- Cs2P2SO5 [Imm2]: HSE06 (remark: doubtful: the cell and its end members may not have kept one structure) mixing enthalpy with respect to Immm CsPS3 and Immm CsPO3 41.17 meV per atom